1. Hf2SSeSi2 (P4mm, no. 99): PBE unit cell volume (6 atoms) 105.8 Å³
2. Cu2Zn9Zr (I4_1/amd, no. 141): r2SCAN unit cell volume 679.2 Å³, number of formula units Z 4, volume per atom 14.15 Å³
3. InY3Al2N6 (P3m1): SevenNet-0 (machine-learned potential) unit cell volume 188.8 Å³, number of atoms in the cell 12, volume per atom 15.73 Å³
4. AsCd2InS2 (Cmc2_1, no. 36): r2SCAN+rVV10 unit cell volume 626.6 Å³, number of atoms in the cell 24
5. In3La (Pm-3m, no. 221): PET-OMAD-S (machine-learned potential) unit cell volume (Z = 1) 103.9 Å³
6. MgZnTe2 (R3m): AM05 unit cell volume (hexagonal axes) 378.5 Å³, number of atoms in the cell 12
7. nickel (Fm-3m, no. 225): PBE unit cell volume (4 atoms) 43.46 Å³, volume per atom 10.87 Å³
8. bcc iron (Im-3m, no. 229): MACE-MPA-0 (machine-learned potential) unit cell volume (2 atoms) 23.80 Å³
9. Cr2O6Sb (P2_1, no. 4): r2SCAN+U unit cell volume 186.3 Å³, number of formula units Z 2
10. cubic cesium tin iodide (Pm-3m, no. 221): PBEsol unit cell volume 233.5 Å³, number of formula units Z 1
11. Cs2Li4NaSbTe2 (P4/nmm, no. 129): HSE06+D3 unit cell volume (Z = 2) 521.8 Å³, volume per atom 26.09 Å³
12. Al3O6Y (R3, no. 146): MACE-MPA-0+D3(BJ) (machine-learned potential) unit cell volume (hexagonal axes, 30 atoms) 290.6 Å³
13. Ir2N (Fm-3m, no. 225): MACE-MPA-0 (machine-learned potential) unit cell volume (12 atoms) 143.9 Å³, volume per atom 11.99 Å³
14. Be2P3SbSi2 (C2, no. 5): r2SCAN unit cell volume 294.6 Å³, number of atoms in the cell 16
15. AlIrRuTi (F-43m, no. 216): PET-OMAD-S (machine-learned potential) unit cell volume (16 atoms) 219.9 Å³
16. K2Cu2Te5 (Cmcm): r2SCAN+rVV10 unit cell volume 1042 Å³, number of formula units Z 4